Calculated properties

formula, symmetry, functional, result
KAlVCl6 (potassium aluminum vanadium chloride), "P-31c, trigonal", r2SCAN+U+rVV10, hull distance 46 meV atom⁻¹; volumetric mass density 2.37 g/cc
Cs2PbF8 (cesium lead fluoride), "C2/m, monoclinic", r2SCAN, hull distance 60 meV atom⁻¹; E_coh per atom 3.14 eV atom⁻¹; volumetric mass density 3.31 g/cc; ΔEf with SOC -2.095 eV atom⁻¹